Cu3Li4KCl12 (space group Im-3, #204) was studied in r2SCAN, where its energy above hull (E_hull) equals 45 meV/atom, its atomization energy per atom equals 3.08 eV/atom, its DOS(EF) equals 0.71 per eV per atom, its bare electronic specific heat coefficient γ equals 33.2 mJ/(mol K²) and its D_calc equals 2.80 g cm⁻³.

Within r²SCAN+rVV10, Bi4Sc3Sr2 (space group P21/c, #14) is found to have an energy above hull (E_hull) of 0.0 meV/atom, an atomization energy per atom of 3.91 eV/atom, a DOS(EF) of 0.45 per eV per atom, a bare electronic specific heat coefficient γ of 9.54 mJ/(mol K²), a D_calc of 7.31 g cm⁻³ and a DFT+SOC formation energy of -0.917 eV/atom.

Pd7V (space group I4/mmm, #139) was studied in r2SCAN, where its energy above hull (E_hull) equals 10 meV/atom, its atomization energy per atom equals 4.35 eV/atom, its DOS(EF) equals 1.09 per eV per atom, its bare electronic specific heat coefficient γ equals 20.56 mJ/(mol K²) and its D_calc equals 11.24 g cm⁻³.

Within r2SCAN, B2 NiMn is found to have an energy above hull (E_hull) of 0.0 meV/atom, an atomization energy per atom of 4.23 eV/atom, a DOS(EF) of 0.51 per eV per atom, a bare electronic specific heat coefficient γ of 2.40 mJ/(mol K²) and a D_calc of 7.57 g cm⁻³. Experiment gives NiMn (L1_0, P4/mmm) a Sommerfeld coefficient of 0.62 mJ/(mol K²) (low-temperature specific heat).